DFT results

CaGeN2 [I-42d]
functional: an estimate of Ce³⁺'s light (r2SCAN+U ΔSCF and a learned potential's force constants)
estimated Ce³⁺ Stokes shift: 0.16 eV
predicted full width at half maximum of each of the two Ce³⁺ emission sub-bands at 300 K: 160 meV